First-principles data

HfZr2N3 in Immm, orthorhombic by DFT (r2SCAN) -> states at the Fermi level per eV per atom of its element (Hf 5d) 0.37, states at the Fermi level per eV per atom of its element (Zr 4d) 0.56, states at the Fermi level per eV per atom of its element (N 2p) 0.11
Sr3YCoO6 in R-3c, rhombohedral by r2SCAN+U -> nearest neighbours (Co–O) 1.99 Å, nearest neighbours (Y–O) 2.25 Å, nearest neighbours (Sr–O) 2.56 Å
Sr3FeSi2O8 in Pmc21, orthorhombic by HSE06, on the structure from r2SCAN+U -> electronic permittivity 2.97
ordered Zr0.75Ti0.25O2 in I-42m, tetragonal, point defect F_O, lattice site 8i, frac. coords [0.21, 0.21, 0.16] by r2SCAN with HSE06 band edges (remark: further charges may be stable) -> transition level below conduction band (+1/0) 0.98 eV
RbKFe4S6 in Amm2 by DFT (r2SCAN) -> electron effective mass 14.00 electron masses
NaBa2Ag2 in P4/mbm, tetragonal by DFT (r2SCAN) -> interband ε2 (0.5 eV) 54, interband ε2 (0.75 eV) 30, interband ε2 (1 eV) 29, interband ε2 (1.25 eV) 21, interband ε2 (1.5 eV) 13, interband ε2 (2 eV) 6.6
Zr3CuZn2 in P4/mmm, tetragonal by DFT (r2SCAN) -> density of states within about 0.2 eV of the Fermi level 0.844 states/eV per atom, shear modulus (Hill average) 31.07 GPa, Young's modulus (Hill average) 85.58 GPa, elastic constant C11 137.7 GPa, elastic constant C12 101.4 GPa, elastic constant C13 108.3 GPa
LaV2Al20 in Fd-3m by vdW-DF2 -> magnetic moment 0.00 μB per atom
CaBi2O4 in C2/m, monoclinic, point defect N_O, 4i, frac. coords. 0.18 0 0.32, growth conditions minimizing the defect's E_form by r2SCAN with HSE06 band edges -> formation energy with Fermi level at valence band top (charge +3) 0.24 eV, formation energy with Fermi level at valence band top (charge +2) 1.43 eV, formation energy with Fermi level at valence band top (charge 0) 3.59 eV, formation energy with Fermi level at valence band top (charge -1) 4.89 eV
Sc2ZrO in P63/mmc by DFT (LDA) -> formation energy -1.81 eV per atom
ordered Mg0.5Zn0.5S in I-42d, tetragonal by DFT (PBEsol) -> volume 20.8 Å³ per atom
Fe2As2O7 in P21/c, monoclinic by DFT (LDA) -> density of states within about 0.4 eV of the Fermi level 0.484 states/eV per atom, spin polarisation near the Fermi level -96.59 %, largest spin moment on one atom 3.503 μB
Si4B30As4P in P-1, (001) surface by r2SCAN+rVV10 -> surface energy 1.73 J/m²
Sc4Ni2C5 in Pmm2, orthorhombic by DFT (r2SCAN) -> formation energy -0.54 eV per atom
K3Bi2(PO4)3 in C2/c, monoclinic by DFT (r2SCAN) -> calculated band gap 4.50 eV
Fe2Pt2PdNi2 in C2/m, monoclinic, uniaxial [001] strain of -0.5% by PBEsol+DMFT -> largest lasting moment of a d shell in the paramagnet 2.570 μB, largest instantaneous moment of a d shell 2.800 μB
Rb2CuS2 in Immm, orthorhombic by r2SCANh -> formation energy -0.91 eV per atom
Y6CTe2 in P21/c, monoclinic by r2SCAN+rVV10 -> plasma frequency 1.40 eV, rms Fermi velocity 1.65 ×10⁵ m/s, resistivity times mean free path 45.3 ×10⁻¹⁶ Ω m², lowest plasma frequency 1.32 eV, highest plasma frequency 1.48 eV, resistivity times mean free path along best axis 41.0 ×10⁻¹⁶ Ω m²
VOF3 in P21/c, monoclinic, (100) surface plane, terminated by F over O by r2SCAN+rVV10 -> surface energy 0.13 J/m²
Fe3Sn4 in C2/m, monoclinic, external pressure of 3 GPa by PBEsol+DMFT -> largest lasting moment of a d shell in the paramagnet 1.215 μB, largest instantaneous moment of a d shell 2.038 μB, mass enhancement of the quasiparticles 2.746
La2Ir2Pt2P3 in I-4m2, tetragonal by DFT (r2SCAN) -> shear modulus 76.6 GPa, Young's modulus 199 GPa, Poisson ratio 0.30, density 11.5 g/cm³, hydrostatic bulk modulus 166 GPa, universal anisotropy index 0.06
Zr5ZnSb3 in P63/mcm, hexagonal by DFT (r2SCAN) -> states at Fermi level with spin-orbit coupling 0.43 per eV per atom
YScAu in Pnma, orthorhombic by DFT (r2SCAN) -> nearest neighbours (Sc–Au) 2.72 Å, nearest neighbours (Y–Au) 2.92 Å
C15H15N3O2 in P-1 by r2SCAN+rVV10 -> energy above hull 221 meV/atom, cohesive energy 4.99 eV/atom, density 1.43 g/cm³
Fr2NaScF6 in Fm-3m, cubic by hybrid DFT (HSE06) -> calculated least direct gap 8.76 eV, calculated band gap with spin-orbit coupling 8.14 eV, calculated least direct gap with spin-orbit coupling 8.14 eV
Ni3(PO4)(P2O7) in P21/c, monoclinic by r2SCAN+U -> free path beyond which half of the heat is carried at 300 K by the Boltzmann equation in r2SCAN+U 42.9 nm, share of the heat-carrying phonons' scattering that is by four-phonon collisions at 300 K by the Boltzmann equation in r2SCAN+U 4.6 %
AgBiOSe in P4/nmm, tetragonal by DFT (r2SCAN) -> mean longitudinal polar phonon 26 meV
ordered Cd0.2Hg0.6Mg0.2Se in Imm2, orthorhombic, external pressure of 1.5 GPa by PET-OMAD-S (machine-learned potential) -> volume 27.3 Å³ per atom
Al3CrS6 in R3, rhombohedral by DFT (r2SCAN) -> nearest neighbours (Al–S) 2.38 Å, nearest neighbours (Cr–S) 2.39 Å
Zr6SiAs2 in P-62m, hexagonal by DFT (r2SCAN) -> wavelength (dip in reflectance) 420 nm, reflectance (dip in reflectance) 33 %
Pu(BF4)3 in P63/m, hexagonal by hybrid DFT (HSE06) -> calculated band gap 3.71 eV
ScNiIrAl in F-43m, cubic by DFT (r2SCAN) -> unscreened plasma energy of free electrons 5.38 eV, lowest plasmon 15.57 eV, plasmonic quality −ε1/ε2 at 633 nm 0.18, sunlight absorbed by an opaque piece 43 %, daylight through a 10 nm film 42 %, mean interband ε2 from 800 to 2500 nm 30